First-principles data

Ta3Cr (space group P4/mmm), on the lattice of Ta3W
functional: PBEsol+DMFT
electronic heat capacity coefficient γ: 16.968 mJ/(mol K²)

Pt4CoNi5 (space group P4/mmm)
functional: PBEsol+DMFT
electronic heat capacity coefficient γ: 115.1 mJ/(mol K²)

TiZnIn2 (space group P4/mmm)
functional: PBEsol+DMFT
electronic heat capacity coefficient γ: 3.676 mJ/(mol K²)

La3Ni2O6 (space group I4/mmm), -1.2% biaxial strain in the (001) plane
functional: PBEsol+DMFT
electronic heat capacity coefficient γ: 14.49 mJ/(mol K²)